formula; theory; remark; valence offset (film less substrate) [eV]; conduction offset (film less substrate) [eV]
ilmenite-type CaSnO3(0001) on top of TiO2(101) (P42/mnm); r2SCAN+rVV10 with HSE06 band edges; -; 1.72; 3.15
Y6WO12(11-20) on top of rhombohedral GeTe(11-20); r2SCAN+rVV10 with HSE06 band edges; -; -2.58; 1.14
TeO2(110) on top of TlInS2(0001); r2SCAN+rVV10 with HSE06 band edges; -; -2.13; 1.22
cubic CdS(110) on top of AlInAs2(112) [zincblende (110)], lattice match 2; r2SCAN+rVV10 with dielectric-dependent hybrid r2SCAN band edges; not checked against measurements; -1.47; -0.46
I4/mmm Ca4P2O(001) on P63/mmc MoS2(0001); r2SCAN+rVV10 with HSE06 band edges; -; 0.49; 1.08
R3m MoS2(0001) on R-3m MgCN2(01-12); r2SCAN+rVV10 with HSE06 band edges; -; 0.723; -2.89
orthorhombic perovskite BaTiO3(100) on top of MgGeAs2(100); r2SCAN+rVV10 with HSE06 band edges; -; -2.70; -0.70
P-4m2 AlInAs2(100) [zincblende (110)] on P-421m BaS3(001); r2SCAN+rVV10 with HSE06 band edges; -; 1.42; 0.36
P212121 Ag2SiO3(010) on Fmmm Cs2P3(001); r2SCAN+rVV10 with HSE06 band edges; -; -1.79; -1.15
HgCdTe2(100) [zincblende (110)] on top of GeSe(100); r2SCAN+rVV10 with HSE06 band edges; -; -0.28; -1.18
hexagonal CdS(10-10) on top of GaAs(111)B; r2SCAN+rVV10 with HSE06 band edges; -; -1.01; -0.127
CdTe(110) on top of BeO(11-20); r2SCAN+rVV10 with HSE06 band edges; -; 3.06; -5.25
ZnGeAs2(101) on top of ZnSiAs2(101), lattice match 2; r2SCAN+rVV10 with dielectric-dependent hybrid r2SCAN band edges; not checked against measurements; 0.28; -0.52
CaPdF6(01-12) on top of TiO2(101) (I41/amd); r2SCAN+rVV10 with HSE06 band edges; -; -1.28; -0.439
CuAlSe2(110) on top of ZnSnP2(110); r2SCAN+rVV10 with dielectric-dependent hybrid r2SCAN band edges; not checked against measurements; -0.34; 0.44
CaTiSiO5(100) on top of CuInSe2(103); r2SCAN+rVV10 with HSE06 band edges; -; -3.37; 0.624
SiC(110) (F-43m) on top of Cr2O3(01-12); r2SCAN+rVV10 with HSE06 band edges; -; 1.79; -0.534
LiRhO2(0001) on top of CsICl2(01-12); r2SCAN+rVV10 with HSE06 band edges; -; 1.21; 1.38
SiGe(110) on top of AgCl(110), lattice match 2; r2SCAN+rVV10 with HSE06 band edges; -; 1.17; -0.184
Cu2ZnGeSe4(001) on top of GaAs(110), lattice match 2; r2SCAN+rVV10 with HSE06 band edges; -; 0.0283; -0.482
Ag3PO4(100) on top of MgO(100); r2SCAN+rVV10 with HSE06 band edges; -; 0.265; -4.66
P42/ncm AuBr(001) on F-43m CdS(100); r2SCAN+rVV10 with HSE06 band edges; -; -0.24; 0.15
Ba4Ta2O9(10-10) on top of rhombohedral CuAlO2(01-12); r2SCAN+rVV10 with HSE06 band edges; -; -0.77; 1.34
SrZnO2(001) on top of ZnO(0001)A; r2SCAN+rVV10 with HSE06 band edges; -; 0.777; 2.11